DFT results

Formula & Symmetry & Method & Remark & Result \\
\hline
La$_{4}$FeAl$_{3}$O$_{12}$ & R$\bar{3}$c, rhombohedral & r²SCAN+U & - & volume of the conventional unit cell (hexagonal axes) 1350 Å³; number of formula units Z 6; volume per atom 11.25 Å³ \\
MgZrZnSn & P$\bar{1}$, triclinic & DFT-r2SCAN & - & volume of the conventional unit cell 78.17 Å³; number of formula units Z 1 \\
TiCu$_{2}$Ga & Fm$\bar{3}$m, cubic & r²SCAN+SOC & - & volume of the conventional unit cell (Z = 4) 212.0 Å³; volume per atom 13.25 Å³ \\
BaPdGe$_{3}$ & Fmm2, orthorhombic & DFT-PBEsol & - & volume of the conventional unit cell (Z = 4) 422.7 Å³ \\
Cd$_{4}$Pb$_{2}$S$_{5}$Te & P3m1, trigonal & revPBE & - & volume of the conventional unit cell 372.2 Å³; number of formula units Z 1; volume per atom 31.02 Å³ \\
CaIr$_{2}$B$_{2}$ & Fddd, orthorhombic & DFT-r2SCAN & - & volume of the conventional unit cell 585.9 Å³; number of formula units Z 8 \\
IrCuBe$_{2}$ & Fm$\bar{3}$m, cubic & DFT-PBEsol & - & volume of the conventional unit cell (16 atoms) 161.6 Å³ \\
Sn2S3Se & P-1 & rVV10 & - & volume of the conventional unit cell 299.8 Å³; number of formula units Z 2 \\
TiV$_{2}$SiC$_{4}$ & P3m1, trigonal & BEEF-vdW & - & volume of the conventional unit cell (8 atoms) 93.69 Å³; volume per atom 11.71 Å³ \\
K3Pt10Si5 & R32 & DFT-r2SCAN & - & volume of the conventional unit cell (hexagonal axes) 966.6 Å³; number of formula units Z 3; volume per atom 17.90 Å³ \\
half-Heusler ZrCoBi & - & DFT-r2SCAN & - & volume of the conventional unit cell 236.5 Å³; number of atoms in the cell 12 \\
Al$_{6}$N$_{2}$P$_{2}$SbAs & P1, triclinic & DFT-PBEsol & - & volume of the conventional unit cell (Z = 1) 212.9 Å³ \\
Li$_{2}$CdBr$_{4}$ & P$\bar{4}$2m, tetragonal & DFT-PBEsol & - & volume of the conventional unit cell (Z = 1) 197.9 Å³ \\
CdSe & P6$_{3}$/mmc, hexagonal & DFT-PBE & - & volume of the conventional unit cell 95.77 Å³; number of atoms in the cell 4; volume per atom 23.94 Å³ \\
Heusler Ni$_{2}$MnSn & - & AM05 & - & volume of the conventional unit cell (Z = 4) 214.0 Å³ \\
HfTaC$_{2}$ & P4/mmm, tetragonal & r²SCAN+rVV10 & - & volume of the conventional unit cell (Z = 1) 46.68 Å³ \\
V$_{2}$CrRuN$_{4}$ & P3m1, trigonal & DFT-PBEsol & - & volume of the conventional unit cell (8 atoms) 68.12 Å³; volume per atom 8.514 Å³ \\
Hf$_{6}$RuRh & I4/mmm, tetragonal & PET-OMat-S (machine-learned potential) & - & volume of the conventional unit cell (16 atoms) 314.0 Å³ \\
Na$_{2}$PtH$_{2}$F$_{8}$ & C2/m, monoclinic & DFT-r2SCAN & - & volume of the conventional unit cell (Z = 2) 296.7 Å³; volume per atom 11.41 Å³ \\
Ag$_{2}$Ga$_{3}$Sn$_{3}$ & C222, orthorhombic & DFT-PBEsol & - & volume of the conventional unit cell 331.5 Å³; number of atoms in the cell 16; volume per atom 20.72 Å³ \\
Hg3Cd5S8 & R3m & DFT-r2SCAN & - & volume of the conventional unit cell (hexagonal axes) 1230 Å³; number of formula units Z 3 \\
C & R$\bar{3}$m, rhombohedral & rVV10 & - & volume of the conventional unit cell (hexagonal axes, 12 atoms) 108.9 Å³ \\
MnFe6Ga & P-6m2 & DFT-r2SCAN & - & volume of the conventional unit cell 97.04 Å³; number of formula units Z 1 \\
Hf$_{2}$N$_{2}$O & P$\bar{1}$, triclinic & DFT-r2SCAN & - & volume of the conventional unit cell (Z = 4) 249.0 Å³; volume per atom 12.45 Å³ \\
LuMoN3 & Ama2 & PET-OMAD-S (machine-learned potential) & - & volume of the conventional unit cell 275.4 Å³; number of formula units Z 4; volume per atom 13.77 Å³ \\
YCuGa & P$\bar{6}$m2, hexagonal & DFT-r2SCAN & - & volume of the conventional unit cell 57.48 Å³; number of formula units Z 1; volume per atom 19.16 Å³ \\
MnFe$_{5}$Pt$_{2}$ & Pmmm, orthorhombic & vdW-DF2 & doubtful: it relaxed to a cell whose proportions differ from the given one's by over 8% & volume of the conventional unit cell (8 atoms) 114.3 Å³ \\
YNi$_{2}$B$_{2}$C & I4/mmm, tetragonal & MACE-MPA-0 (machine-learned potential) & - & volume of the conventional unit cell (Z = 2) 130.1 Å³; volume per atom 10.84 Å³ \\
GeBrCl & Pc & optB88-vdW & - & volume of the conventional unit cell (Z = 4) 341.9 Å³ \\
HfV6O17 & C2 & DFT-HSE06 & - & volume of the conventional unit cell (48 atoms) 777.1 Å³; volume per atom 16.19 Å³ \\
LuCoC2 & Amm2 & DFT-PBEsol & - & volume of the conventional unit cell 88.38 Å³; number of atoms in the cell 8 \\
Co$_{3}$Pt$_{3}$Ni$_{2}$ & Immm, orthorhombic & PET-OMat-S (machine-learned potential) & - & volume of the conventional unit cell 204.6 Å³; number of formula units Z 2 \\